Computed values

DFT (r2SCAN) gives Na<sub>4</sub>CuAuAs<sub>2</sub> (No. 12) a mean phonon frequency (Na) of 145 cm-1, a mean phonon frequency (Cu) of 138 cm-1, a mean phonon frequency (Au) of 76 cm-1 and a mean phonon frequency (As) of 145 cm-1.
DFT (r2SCAN) gives TiCrRuGa (No. 216) an absorption of a small sphere in water (400 to 700 nm) of 6.8 μm²/μm³ and an absorption of a small sphere in water (700 to 1350 nm) of 1.7 μm²/μm³.
r²SCAN+rVV10+SOC gives Pb4H8N2S2 (C2/c) (on the lattice of Sn4H8N2S2) a hole mass (harmonic mean over directions) of 0.853 m_e.
DFT (PBEsol) predicts that ordered Mg<sub>0.5</sub>Zn<sub>0.5</sub>Se (No. 166) (-1% isotropic strain within the (0001) plane) has a lowest optical phonon at the zone centre (negative if imaginary) of 64.08 cm⁻¹.
DFT (r2SCAN) gives a neutral Te monovacancy in LiLuTe<sub>2</sub> (No. 164) (supercell size: 36 atoms) a mean outward shift of the defect site's first shell of neighbours of 0.146 Å and a largest shift of a host atom of 0.205 Å.
DFT (r2SCAN) gives the (110) surface of MgGeP2 (I-42d) (ending in P over MgGe, from the bulk band edges) a surface electron affinity of 3.8 eV.
HSE06 + SOC predicts that the GaAs<sub>0.625</sub>P<sub>0.1875</sub>Sb<sub>0.1875</sub>/Ge interface, (110) orientation, at the in-plane lattice constant of Ge (remark: this method failed a lab check: barrier for electrons) has an electron barrier from the first layer into the second of -0.116 eV.
DFT (r2SCAN) gives CaIr<sub>2</sub>Al<sub>4</sub> (No. 62) a colour CIELAB (L*) of 81, a colour CIELAB (a*) of 3, a colour CIELAB (b*) of 3 and a colour CIELAB (C*) of 4.